## TiIrGa5 (No. 123)
DFT (r2SCAN) results
energy above the convex hull: 43 meV atom⁻¹
cohesive energy: 4.12 eV atom⁻¹
total DOS at the Fermi energy: 0.39 per eV per atom
unrenormalised electronic heat capacity coefficient: 6.44 mJ/(mol K²)
crystal density: 8.64 g/cm^3
ΔEf with SOC: -0.399 eV atom⁻¹